Calculated properties

Formula; Symmetry; Functional; H₂ mass uptake (step 1) [%]
Sc4NiAg3; P4/mmm; r²SCAN; 0.36